{"formula": "trigonal La6Ir2Pt intermetallic", "sg": "P-31m, No. 162", "xc": "DFT (r2SCAN)", "stiffness coefficient c11 [GPa]": 79.3, "stiffness coefficient c12 [GPa]": 45.5, "stiffness coefficient c13 [GPa]": 41.0, "stiffness coefficient c33 [GPa]": 69.7, "stiffness coefficient c44 [GPa]": 16.3, "stiffness coefficient c15 [GPa]": -1.7}
{"formula": "ThCoSb", "sg": "F-43m", "xc": "DFT (r2SCAN)", "stiffness coefficient c11 [GPa]": 256, "stiffness coefficient c12 [GPa]": 47.2, "stiffness coefficient c44 [GPa]": 30.4}
{"formula": "triclinic K4ZnO3 (potassium zinc oxide)", "sg": "P-1, No. 2", "xc": "DFT (r2SCAN)", "stiffness coefficient c44 [GPa]": 14.9, "stiffness coefficient c55 [GPa]": 17.6, "stiffness coefficient c66 [GPa]": 9.3, "stiffness coefficient c14 [GPa]": -1.1, "stiffness coefficient c15 [GPa]": 2.4, "stiffness coefficient c16 [GPa]": 0.2}
{"formula": "LaVF5", "sg": "C2/c", "xc": "r²SCAN+U", "stiffness coefficient c11 [GPa]": 184, "stiffness coefficient c12 [GPa]": 27.8, "stiffness coefficient c13 [GPa]": 63.6, "stiffness coefficient c22 [GPa]": 131, "stiffness coefficient c23 [GPa]": 61.7, "stiffness coefficient c33 [GPa]": 116}